* Pd2CuIn (space group I4/mmm): r²SCAN, from the optical spectrum intraband plasma energy ħω_p 7.07 eV
* Ni2P (space group No. 225): DFT (PBEsol) density 7.07 g cm⁻³, DOS at the Fermi level 0.78 per eV per atom [lab value: Ni2P (hexagonal, P-62m): density 7.33 g/cm³ (theoretical density)]
* Heusler ScPd2Sn (space group No. 225): DFT-LDA second-order elastic constant C44 70.49 GPa, isotropic Poisson ratio (VRH) 0.392
* alpha-GeSe (space group Pnma), sheet, 2 layers: rev-vdW-DF2 (remark: doubtful) cleaving energy 0.47 J/m²